We ran r²SCAN+rVV10 on ThAsBr (Pmmn) and found that its exfoliation energy is 15.4 meV/Å². We ran PBE on hexagonal NbCo3B2 (P6/mmm) and found that its calculated band gap is 0.00 eV. We ran HSE06@PBE on cubic perovskite CsCdF3 (Pm-3m) and found that its calculated smallest direct gap is 6.628 eV. When monoclinic CuB6S2 (C2/m) (ISPIN = 1) is calculated with PBE, the calculated band gap is 0.65 eV.